Task: estimate the r²SCAN+rVV10 result for NaNbCl6 (sodium hexachloroniobate(V)) (P2_1/c).
Answer: E above hull 0.0 meV atom⁻¹, cohesive energy Ec 3.70 eV atom⁻¹ and ρ_calc 2.72 g cm⁻³

Task: estimate the r2SCAN result for CuO10Te2V2 (P-1).
Answer: E above hull 1 meV atom⁻¹, cohesive energy Ec 4.77 eV atom⁻¹, ρ_calc 5.40 g cm⁻³ and SOC-corrected formation energy -1.687 eV atom⁻¹